Computed values

formula & space group & functional & result \\
\hline
Sr5AuP & P21/m & r²SCAN & volume 42.4 Å³ per atom \\
Nb2Co3Cu & R-3m & LDA & density of states within about 0.2 eV of the Fermi level 1.396 states/eV per atom \\